Q: What does r2SCAN+rVV10 give for Ge2 Ir1 La2 [Cmcm]?
A: The E_form is -0.9 eV/atom.

Task: estimate the r2SCAN result for Cu1 N1 Sr1 [P42/mmc].
Answer: E_form -0.5 eV/atom

Task: estimate the r2SCAN+rVV10 result for Ge2 I3 Sb1 Te2 [R3m].
Answer: E_form -0.2 eV/atom

Q: What does PBE give for Zr2Mo2CN [I-4m2] (remark: doubtful: it includes the strain energy of another functional's geometry)?
A: The E_form is -0.5 eV/atom.

Q: What does r2SCAN+rVV10 give for PbSnTe2 [R-3m]?
A: The E_form is -0.4 eV/atom.

Q: What does r2SCAN give for Ba3 Li1 [Pm-3m]?
A: The E_form is 0.1 eV/atom.

Task: estimate the r2SCAN result for B3 Hf1 Rh6 [P63mc].
Answer: E_form -0.5 eV/atom

Q: What does r2SCAN give for α-beryllium sulphate?
A: The E_form is -2.0 eV/atom.
When it is measured, the formation enthalpy is -286 kcal/mol (298 K).

Task: estimate the r2SCAN+rVV10 result for K1 S4 Y1 Zr1 [P21/m].
Answer: E_form -2.0 eV/atom

Task: estimate the PBE result for Co1 Sc1 Ti2 [Cmcm].
Answer: E_form -0.2 eV/atom

Task: estimate the PET-OMAD-S (machine-learned potential) result for N4 W3 Zr1 [Pm-3m].
Answer: E_form -0.4 eV/atom

Q: What does AM05 give for Ca1 Ni2 P2 [I4/mmm]?
A: The E_form is -0.9 eV/atom.

Task: estimate the r2SCAN result for AgLaTe2 [P-421m].
Answer: E_form -1.2 eV/atom

Task: estimate the r2SCAN+rVV10 result for spinel cadmium thioaluminate [Fd-3m].
Answer: E_form -1.1 eV/atom

Q: What does LDA give for Y3InN4 [R-3m] (remark: doubtful: it includes the strain energy of another functional's geometry)?
A: The E_form is -1.8 eV/atom.

Task: estimate the MS2 result for Cs2AgBi [Cmcm] (remark: doubtful: it includes the strain energy of another functional's geometry).
Answer: E_form -0.3 eV/atom